{"formula": "AgCuZnSiTe4", "sg": "I-4", "case": "N on Te's site, in the growth that favours it most", "xc": "r2SCAN+rVV10 with HSE06 band edges", "defect formation energy ΔH_D,q (q = 0, E_F = E_V) [eV]": 3.59, "defect formation energy ΔH_D,q (q = -1, E_F = E_V) [eV]": 3.63}
{"formula": "(101̄1)-oriented rhombohedral OPYZn surface", "sg": "No. 166", "case": "top layer Zn, then P and O, from the bulk band edges", "xc": "HSE", "surface ionization potential (IP) [eV]": 4.07}
{"formula": "orthorhombic ordered Ag₇In₀.₅Al₀.₅", "sg": "No. 38", "xc": "r²SCAN", "Ag 4d PDOS per atom integrated over occupied states": 9.9, "DOS-weighted average of E − E_F over occupied Ag 4d states [eV]": -4.88, "In 5s PDOS per atom integrated over occupied states": 1.3, "DOS-weighted average of E − E_F over occupied In 5s states [eV]": -6.23, "In 5p PDOS per atom integrated over occupied states": 2.6, "DOS-weighted average of E − E_F over occupied In 5p states [eV]": -3.62}
{"formula": "antifluorite Rb₂S", "xc": "optB88-vdW", "ΔH_f [eV atom⁻¹]": -1.17, "lab value": "formation enthalpy = -361 kJ/mol (298 K)"}
{"formula": "(1 0 0)-oriented tetragonal MoTaV surface", "sg": "No. 129", "case": "4.7 Å thick film", "xc": "r²SCAN", "density of states within about 0.2 eV of the Fermi energy [states/eV per atom]": 0.953}
{"formula": "tetragonal In₂S₄Te", "sg": "No. 87", "xc": "r2SCAN+rVV10", "energy above the hull (EAH) [meV/atom]": 48, "cohesion energy [eV atom⁻¹]": 3.38, "crystal density [g/cm^3]": 4.51, "energy of formation including the spin-orbit interaction [eV atom⁻¹]": -0.504}
{"formula": "Ca2Bi2O2Se3", "sg": "C2/m", "xc": "r²SCAN", "average volume per atom [Å^3/atom]": 23.1}
{"formula": "tetragonal CSi₆Sn", "sg": "No. 111", "xc": "GGA-PBEsol", "single-crystal elastic constant C44 [GPa]": 49.49, "Poisson's ratio (Hill)": 0.297, "empirical-model Hv [GPa]": 6.831, "longitudinal wave speed c_L in a polycrystal [km s⁻¹]": 6.833, "polycrystalline shear wave velocity [km s⁻¹]": 3.671, "elastic-constant Debye temperature T_D [K]": 461.4}